UOs2Si2 (space group I4/mmm) was studied in r²SCAN, where its one-dimensional rms displacement of U atoms at 0 K equals 0.029 Å, its one-dimensional rms displacement of Os atoms at 0 K equals 0.027 Å and its one-dimensional rms displacement of Si atoms at 0 K equals 0.043 Å.
GaHfF7 (space group Fddd) was studied in r²SCAN+rVV10, where its E_form equals -3.58 eV/atom.
Interstitial H in Ba2Sn (space group Pnma) (in the growth that favours it most) was studied in r²SCAN with HSE06 band edges (remark: further charges may be stable), where its defect formation energy with E_F halfway between the VBM and CBM equals 0.60 eV.
Within SCAN, Ca2MgNAs (space group P4/mmm) is found to have an atomic volume of 19.2 Å^3/atom.
BaInAlTe4 (space group P4/nbm) was studied in r²SCAN+rVV10, where its m_e* in the ab plane equals 0.35 m_0 and its c-axis electron effective mass equals 0.17 m_0.
Within HSE, a film of Ga2AsP (100) [zincblende (110)] on aluminum arsenide (110) (remark: not checked against measurements) is found to have a barrier height for holes going from the film to the substrate of 0.32 eV and a barrier height for electrons going from the substrate to the film of 0.11 eV.
Within r²SCAN+U, Li5Ni4AlO10 (space group P1) is found to have a splitting between the top valence band and the next same-spin band of 0.07 eV.
Within HSE, Cs2TlAsBr6 (space group Fm-3m) is found to have a calculated minimum direct band gap of 1.28 eV, a calculated band gap with SOC of 0.78 eV and a calculated minimum direct band gap with spin-orbit coupling of 0.78 eV.
Ca3Pd5Zn2 (space group P4/mbm) was studied in r²SCAN, where its Ca 3d contribution to N(E_F) in states per eV per Ca atom equals 0.38, its Pd 4d contribution to N(E_F) in states per eV per Pd atom equals 0.15 and its Zn 3d contribution to N(E_F) in states per eV per Zn atom equals 0.008.
Sr2NiPt4Ge3 (space group P-4m2) was studied in r²SCAN, where its E_form equals -0.74 eV/atom.
Within r²SCAN, Sr2Ag5Ga3 (space group P-4m2) is found to have a CIE L* of 86, an a* coordinate in CIELAB color space of -1, a b* of 3 and a C* value in CIELAB color space of 3.
Within r²SCAN, La3Pd6Zn2 (space group Im-3m) is found to have a La 5d contribution to N(E_F) in states per eV per La atom of 0.81, a La 4f contribution to N(E_F) in states per eV per La atom of 0.066, a Pd 4d contribution to N(E_F) in states per eV per Pd atom of 0.12 and a Zn 3d contribution to N(E_F) in states per eV per Zn atom of 0.006.